TaVIn in Imma by PBEsol → lowest zone-centre optic mode frequency (negative when imaginary) 35.50 cm^-1
titanium germanide (Ti5Ge4) in Pnma, #62 by PBEsol+DMFT at 600 K with a fixed double counting, paramagnetic → paramagnetic DMFT band gap 0.0 eV, DMFT quasiparticle mass enhancement m*/m_b 1.21, electronic specific heat coefficient γ per formula unit from dynamical mean-field theory 14.3 mJ/(mol K²), highest DMFT-calculated instantaneous local moment along the quantization axis 1.65 Bohr magnetons, maximum persistent local moment μ_loc (one Cartesian component, paramagnetic DMFT) 0.15 Bohr magnetons
rubidium palladium ruthenium oxide (RbPdRu2O8) in C2/m, #12 by HSE06 → calculated lowest direct bandgap 1.19 eV
TiMoIr4Ag2 in P-4m2 by PBEsol → V/N 14.7 Å^3/atom
Sn0.05Ge0.22Sb0.14Se0.59 glass by r²SCAN (remark: a learned potential made the glass) → ε_s 19.244
sodium zinc zirconium fluoride (NaZnZr2F11) in C2/m, #12, electron carriers by r2SCAN with spin–orbit coupling (remark: The electrons are so heavy that they may hop rather than move in bands, which the calculation assumes) → Seebeck coefficient S at T = 300 K and doping concentration 1e+18 cm⁻³ -785 uV/K, Seebeck coefficient S at T = 300 K and doping concentration 1e+19 cm⁻³ -586 uV/K, Seebeck coefficient S at T = 300 K and doping concentration 1e+20 cm⁻³ -387 uV/K, Seebeck coefficient S at T = 300 K and doping concentration 1e+21 cm⁻³ -183 uV/K
Ti-Fe-Ir-Ga compound TiFeIrGa in F-43m, #216 by r²SCAN → per-axis rms displacement of Ti atoms from equilibrium at 298 K 0.057 Å, per-axis rms displacement of Fe atoms from equilibrium at 298 K 0.060 Å, per-axis rms displacement of Ir atoms from equilibrium at 298 K 0.053 Å, per-axis rms displacement of Ga atoms from equilibrium at 298 K 0.062 Å
Zr4CdSiC2 in P-6m2 by HSE06 → N(E) within ~0.2 eV of E_F 0.299 states/eV per atom
scandium gallium nitride (ScGaN2) in R3m, #160 by HSE06 → calculated minimum direct energy gap 3.321 eV
Au6InAl in P4/mmm, on the lattice of Pt6InAl by HSE12s → N(E) within ~0.2 eV of E_F 0.293 states/eV per atom
cesium cobalt rhodium fluoride (CsCoRhF6) in Imma, #74 by r2SCAN+U → electric field gradient (EFG) V_zz at cesium nuclei 0.94 ×10²¹ V/m², asymmetry parameter η of the Cs EFG tensor 0.32, Cs quadrupolar coupling magnitude 0.078 MHz, highest nuclear quadrupole resonance frequency of cesium 0.017 MHz, electric field gradient (EFG) V_zz at cobalt nuclei 9.67 ×10²¹ V/m², asymmetry parameter η of the Co EFG tensor 0.20
lead tin bromide (PbSn5Br12) in C2/m, #12 by r2SCAN+rVV10 → hull distance 50 meV per atom, cohesive energy (E_coh) 2.94 eV atom⁻¹, theoretical density 4.78 g/cm^3, formation enthalpy with spin-orbit coupling -0.793 eV atom⁻¹
P6/mmm MgB2(10-10) on R3m RbIO3(11-20), fit 2 by r2SCAN+rVV10 (remark: this method failed a lab check: work of separation) → ideal work of separation 2.64 J/m²
calcium silver germanide (Ca3Ag2Ge) in P-3m1, #164 by r²SCAN → first-neighbor distance r(Ca–Ge) 3.08 Å, first-neighbor distance r(Ca–Ag) 3.10 Å
Ga5As4Sb in Imm2 by r2SCAN+D3(BJ)-ATM → heat of formation -0.38 eV atom⁻¹
tetragonal TlSe by MACE-MPA-0 (a learned potential that was trained on PBE), at its own relaxed structure and not DFT's → heat of formation -0.29 eV atom⁻¹ [experiment: formation enthalpy -61 kJ/mol (α, 298.15 K, electrochemical cell)]
cobalt palladium telluride (CoPd2Te6) in C2/m, #12 by r2SCAN+rVV10 → spectral extent of optical hyperbolicity 0.00 eV, mean imaginary dielectric constant ε₂ due to interband transitions at wavelengths of 800 to 2500 nm 47
Hf-Zr-Pt-Pd compound HfZr3Pt4Pd8 in I4/mmm, #139 by r²SCAN → V/N 16.0 Å^3/atom
Mg2Pt9Ge in P4/mmm by r²SCAN → Fermi-level density of states g(E_F) in the presence of SOC 0.75 per eV per atom
GeSbSe3 in R-3, #148 by HSE06+D3(BJ) → V/N 25.2 Å^3/atom
Rh-Zn-In-Ga compound Rh4Zn2InGa in P4/mmm, #123 by r²SCAN → bulk modulus B_0 194 GPa
Sn3Si2Ge in Imm2, #44, (001)-plane biaxial strain: -1.5% by GFN1-xTB (tight binding) (remark: without LO-TO splitting) → highest optical phonon frequency at Γ 400 cm^-1
SrH4P2O6 in P-1, #2 by r2SCAN+rVV10 → hull distance 5 meV per atom, cohesive energy (E_coh) 4.67 eV atom⁻¹, theoretical density 2.83 g/cm^3
NbO2 in I41/a by HSE06 with spin–orbit coupling → S (undoped, 900 K) -605 uV/K
SrScS2F in P4/mmm by r²SCAN → shear modulus 46.2 GPa, Young's modulus E 116 GPa, negative ratio of transverse to axial strain 0.25, theoretical density 3.46 g/cm^3, bulk modulus −V(∂P/∂V) 78.5 GPa, A_U 0.66
BiAgCs2Cl6 double perovskite, (001)-plane biaxial strain: -2.25% by SCAN+rVV10 → calculated minimum direct energy gap 2.969 eV
FrAt in Pm-3m by PET-MAD-S 1.6 (machine-learned potential) → bulk modulus B_0 6 GPa
La-Ru-Al-Sn compound La3RuAl3Sn2 in P-62m, #189 by r²SCAN → average QTAIM charge of La 1.35 e, average QTAIM charge of Ru -2.21 e, average QTAIM charge of Al 0.44 e, average QTAIM charge of Sn -1.57 e
Li2(O2)Br2 in C2/m by r2SCAN+rVV10 shifted to the HSE06 gap → n(589 nm) at 26° from c 1.65, refractive index n along [010] at λ = 589 nm 1.70, real part of the refractive index at 589 nm with the electric field 39° off the a axis 1.76
Sc2Gd2Ge2O in I4/mmm, #139 by r²SCAN → mean imaginary dielectric constant ε₂ due to interband transitions at wavelengths of 800 to 2500 nm 19
FrAsH(010) surface in C2/m, #12, 11.5-Å-thick slab by r²SCAN → surface formation energy 0.34 J/m²
RbAgSeO4 in P63 by r²SCAN → effective mass of holes in the a–b plane 2.7 m0